HSE06 hybrid DFT gives monoclinic Ba3SrCa4Re8O24 (Pm) a magnetic moment per formula unit of 0.00 μB.

r2SCAN meta-GGA gives monoclinic chromium vanadium selenide Cr2VSe4 (P2/m) (remark: the magnetic order is undecided) a magnetic moment of 0.00 μB per formula unit.

SOGGA gives tetragonal CeIr2Sn2 intermetallic (P4/nmm) (remark: other calculations of this phase find no net moment) a total magnetic moment of 0.68 μB/formula unit.

DFT (PBE) gives orthorhombic manganese arsenide MnAs2 (Pnnm) a magnetic moment of 1.00 μB/formula unit.

DFT (PBEsol) gives tetragonal bismuth manganese aluminum oxide Bi2MnAlO6 (P4/mmm) (remark: another spin order may be lower) a net moment per formula unit of 3.00 μB.

r²SCAN+rVV10 predicts that monoclinic sodium thallium neptunium telluride Na3TlNp2Te6 (C2/m) has a net magnetic moment of 0.00 μB per formula unit.

HSE06+D3 gives orthorhombic PdAsS (Pbcn) a total magnetic moment of 0.00 μB/formula unit.

r²SCAN+U predicts that tetragonal lithium gallium vanadium oxide LiGaV4O8 (I-4) has a net magnetic moment of 0.00 μB per formula unit.

r2SCAN meta-GGA gives orthorhombic cesium strontium mercury fluoride CsSrHgF6 (Imma) a magnetic moment of 0.00 μB per formula unit.

DFT (PBEsol) gives cubic Mn2FeGa (remark: doubtful; another spin order may be lower) a net magnetic moment of 1.07 μB/formula unit.

PBEsol+SOC gives PrRhSi (P4/nmm) (remark: other calculations of this phase find no net moment) a total spin moment of 2.26 μB per formula unit.

r²SCAN+rVV10 predicts that trigonal lead manganese oxide PbMn2O6 (P-31m) has a magnetic moment of 0.00 μB/formula unit.